First-principles data

Calculations on SnSi₅C₆ (C222, No. 21) with PBEsol yield a long-wavelength refractive index (mean over directions) of 2.771.
With HSE06, we obtain for NaYGeO₄ (Pnma, No. 62) a calculated least direct gap of 5.70 eV and a calculated band gap with spin-orbit coupling of 5.54 eV.
With r2SCAN with HSE06 band edges, we obtain for a Va_Ge center in Na₂Ge₃P₃ (C2/m, No. 12) (4i site at (0.33, 0, 0.24)) (remark: further charges may be stable) a unpaired electrons (charge +1) of 1, a unpaired electrons (charge 0) of 0.00 and a unpaired electrons (charge -2) of 0.00.
With r2SCAN+rVV10, we obtain for Cs₃GaTe₃ (C2/m, No. 12) an electrons per atom (filled shells, Cs 5p) of 6.0, a band centre from the valence band top (filled shells, Cs 5p) of -8.39 eV, an electrons per atom (filled shells, Ga 4s) of 1.1, a band centre from the valence band top (filled shells, Ga 4s) of -6.25 eV, an electrons per atom (filled shells, Ga 4p) of 1.9 and an electrons per atom (filled shells, Te 5s) of 1.8.
Calculations on In₂BiSe (R-3m, No. 166) with HSEsol yield a calculated band gap of 0.00 eV.
Calculations on WRu₂Zn (Fm-3m, No. 225) with r2SCAN+DMFT at 600 K with a fixed double counting yield a magnetic ions' share of the states at the poorer edge of the gap by DMFT, taken as 0 if there is no gap or a wide band sets it of 0.00 %.
With HLE16, we obtain for BaZrN2O8 (P-3m1) a calculated band gap of 3.16 eV.
With PBEsol, we obtain for ZnCd₃SSe₂Te (Cm, No. 8) (+3% uniaxial deformation along [010]) a lowest optical phonon at the zone centre (negative if imaginary) of 32.84 cm⁻¹.
Calculations on Sc4FeAl (C2/c) with r2SCAN yield a resistivity times mean free path along worst axis of 71.5 ×10⁻¹⁶ Ω m².
With r2SCAN+rVV10, we obtain for BaHfN₂(001) on Se(10-10) a work of separation of 0.96 J/m², a shortest distance across of 1.85 Å and an interface dipole of -2.62 eV.
With r2SCAN, we obtain for SrIr₆SiAs₃ (P-6m2, No. 187) an electrons per atom (filled shells, Ir 5d) of 8.0, a band centre from the Fermi level (filled shells, Ir 5d) of -3.53 eV, an electrons per atom (filled shells, Si 3p) of 2.8, a band centre from the Fermi level (filled shells, Si 3p) of -5.96 eV, an electrons per atom (filled shells, As 4s) of 1.6 and a band centre from the Fermi level (filled shells, As 4s) of -12.67 eV.
Calculations on Ti₂V₂N (P4/mmm, No. 123) with r2SCAN yield a calculated band gap of 0.00 eV.
With r2SCAN+rVV10, we obtain for SrC18 (P-62m) a mean Bader basin volume (Sr) of 26.8 Å³ and a mean Bader basin volume (C) of 8.8 Å³.
Calculations on TaW₂MoB₄ (Pmm2, No. 25) with r2SCAN yield a mean Bader charge (Ta) of 1.33 e, a mean Bader charge (W) of 0.70 e, a mean Bader charge (Mo) of 0.75 e and a mean Bader charge (B) of -0.87 e.
With r2SCAN, we obtain for Au2Zn2In (I4/mmm) a quadrupole coupling size (In) of 109 MHz and a highest NQR line (In) of 18.1 MHz.
With HSE06, we obtain for LaCuO₃ (R-3c, No. 167) (ε = +2.4% along [11-20], all other strain components zero) (remark: doubtful: the cells may differ in a second way, such as a distortion that only some of them made, so their differences needn't come from the stated change) a calculated band gap of 0.00 eV.
Calculations on La2Ag2O2TeSe (P4mm) with r2SCAN yield a rms displacement at 298 K (Ag, c) of 0.142 Å, a rms displacement at 298 K (Ag, perpendicular to c) of 0.140 Å, a rms displacement at 298 K (La, c) of 0.088 Å, a rms displacement at 298 K (La, perpendicular to c) of 0.077 Å, a rms displacement at 298 K (O, c) of 0.099 Å and a rms displacement at 298 K (O, perpendicular to c) of 0.083 Å.
With HSE06, we obtain for N on S's site in CdGa4As4S (R3m) a transition level above valence band (0/-1) of 0.04 eV and a transition level below conduction band (0/-1) of 1.20 eV.
With r2SCAN+rVV10, we obtain for SiC(110) [F-43m] on Ca₂Ga₂O₅(010) a work of separation of 3.36 J/m², a shortest distance across of 1.64 Å and an interface dipole of 0.92 eV.
Calculations on Tl₂MnF₆ (Fm-3m, No. 225) with r2SCAN+U yield a volume of 17.0 Å³ per atom.
Calculations on Sr₂Y₂CP₂ (Cm, No. 8) with r2SCAN yield a calculated band gap of 0.00 eV.
Calculations on MgCdCo₂F₈ (Cmmm, No. 65) with HSE06 yield a sizes of the largest moments within atomic spheres (Co) of 2.65 μB.
With MACE-MPA-0 (machine-learned potential), we obtain for Ba₂Y₂Ag₂SeS₅ (Cm, No. 8) a shear modulus (Hill average) of 25.57 GPa, a Young's modulus (Hill average) of 65.91 GPa, a Poisson's ratio (Hill average) of 0.289, a longitudinal speed of sound in a polycrystal of 4.191 km/s, a transverse speed of sound in a polycrystal of 2.284 km/s and an elastic Debye temperature of 257.3 K.
With r2SCAN shifted to the HSE06 gap, we obtain for NaSrFeH₆ (F-43m, No. 216) an onset of direct absorption at 10 per μm of 5.64 eV, a direct absorption at 589 nm of 0.00 per μm and an efficiency of an ideal solar cell 0.5 μm thick by direct absorption of 0.6 %.